Q: What does GGA-PBEsol give for CGeSi2 (P3m1, No. 156)?
A: The unit cell volume (Z = 2) is 121.0 Å³ and the volume per atom is 15.12 Å³.

Task: estimate the r²SCAN result for AgInPdRe (F-43m, No. 216).
Answer: unit-cell volume (16 atoms) 272.2 Å³ and volume per atom 17.01 Å³

Q: What does PET-MAD-S 1.6 (machine-learned potential) give for Ca2NF (P-3m1)?
A: The unit cell volume (4 atoms) is 62.29 Å³.

Q: What does PBEsol+D3(BJ) give for AgISrTe (P4/nmm, No. 129)?
A: The volume of the unit cell (Z = 2) is 224.7 Å³.

Q: What does SevenNet-0 (machine-learned potential) give for BrHNa2O (P21/m, No. 11)?
A: The volume of the conventional unit cell (10 atoms) is 174.4 Å³.

Task: estimate the SevenNet-0 (machine-learned potential) result for CN3Zr4 (R-3m, No. 166).
Answer: cell volume (hexagonal axes, 24 atoms) 300.0 Å³

Q: What does r²SCAN+rVV10 give for Na2NbSe3 (P-1, No. 2)?
A: The cell volume V is 270.0 Å³ and the number of formula units Z is 2.

Q: What does PET-OMAD-S (machine-learned potential) give for SrZn3 (Pmmn, No. 59)?
A: The cell volume is 171.3 Å³ and the number of atoms in the cell is 8.

Q: What does r²SCAN give for GaAl7N8 (Cm)?
A: The unit cell volume is 337.0 Å³, the number of formula units Z is 2 and the volume per atom is 10.53 Å³.

Task: estimate the r²SCAN+rVV10 result for Ca3YSc3Te8 (R-3m).
Answer: cell volume V (hexagonal axes) 1341 Å³ and number of formula units Z 3

Task: estimate the revPBE result for MgO.
Answer: volume of the unit cell (8 atoms) 78.79 Å³ and volume per atom 9.849 Å³

Task: estimate the PET-MAD-S 1.6 (machine-learned potential) result for AgBa2Ga6Hg3 (P-6m2, No. 187).
Answer: unit cell volume 285.0 Å³ and number of atoms in the cell 12

Task: estimate the SevenNet-0+D3(BJ) (machine-learned potential) result for S3SeSn2 (P-1, No. 2).
Answer: unit-cell volume 279.6 Å³ and number of formula units Z 2

Task: estimate the MACE-MPA-0 (machine-learned potential) result for HfMg2Pb (P4/mmm, No. 123).
Answer: unit cell volume (4 atoms) 88.48 Å³

Task: estimate the EAM (force field) result for L12 CoPd3.
Answer: unit cell volume 55.84 Å³ and number of atoms in the cell 4

Q: What does r²SCAN give for CaCdPH (P63mc)?
A: The unit-cell volume (Z = 2) is 152.1 Å³.

Q: What does rev-vdW-DF2 give for Se2TaTe2W (P3m1, No. 156)?
A: The cell volume (6 atoms) is 142.7 Å³ and the volume per atom is 23.78 Å³.

Task: estimate the MACE-MPA-0 (machine-learned potential) result for Ca4Ge3HfO12 (P-1, No. 2).
Answer: unit cell volume 227.0 Å³ and number of formula units Z 1

Q: What does PET-MAD-S 1.6 (machine-learned potential) give for cubic K3Sb (Fm-3m, No. 225)?
A: The volume of the conventional unit cell is 598.6 Å³, the number of formula units Z is 4 and the volume per atom is 37.42 Å³.

Q: What does r²SCAN give for N4Nb3Ti (Pm-3m, No. 221)?
A: The unit cell volume (8 atoms) is 83.68 Å³.

Q: What does GGA-PBE give for B2 AuLu?
A: The unit cell volume is 44.16 Å³ and the number of formula units Z is 1.

Q: What does CHGNet 0.3.0 (machine-learned potential) give for cubic O3SrV?
A: The cell volume V (Z = 1) is 59.59 Å³ and the volume per atom is 11.92 Å³.

Q: What does GGA-PBE give for Ge3O12Sb4 (R3, No. 146)?
A: The unit-cell volume (hexagonal axes, Z = 3) is 1694 Å³.

Task: estimate the PET-MAD-S 1.6 (machine-learned potential) result for AlCd2Zn3 (R-3m, No. 166).
Answer: unit cell volume (hexagonal axes) 308.7 Å³ and number of atoms in the cell 18

Q: What does PET-MAD-S 1.6 (machine-learned potential) give for Au4Li4Pt (I4/mmm, No. 139)?
A: The cell volume (Z = 2) is 279.5 Å³ and the volume per atom is 15.53 Å³.

Task: estimate the r²SCAN+rVV10 result for ordered In0.2Al0.8N (I-4, No. 82).
Answer: unit cell volume (20 atoms) 224.8 Å³

Task: estimate the r²SCAN result for Al3AuY2Zn4 (P-4m2, No. 115).
Answer: unit cell volume 184.5 Å³, number of atoms in the cell 10 and volume per atom 18.45 Å³

Q: What does MACE-MPA-0 (machine-learned potential) give for Cu2Ni7 (C2/m, No. 12)?
A: The unit-cell volume is 200.7 Å³ and the number of atoms in the cell is 18.

Task: estimate the r²SCAN+rVV10 result for Mo5N6 (P6322, No. 182).
Answer: conventional cell volume 227.5 Å³ and number of atoms in the cell 22

Task: estimate the GGA-PBEsol result for AuCaCuGe2 (I-4m2, No. 119).
Answer: conventional cell volume (Z = 2) 185.3 Å³

Q: What does CHGNet 0.3.0 (machine-learned potential) give for Ba2LaO6Sb (R-3, No. 148)?
A: The unit cell volume (hexagonal axes, 30 atoms) is 498.5 Å³.

Task: estimate the TPSSh result for ordered FeSi1.25Ge0.75 (C2, No. 5).
Answer: cell volume V 357.0 Å³ and number of atoms in the cell 24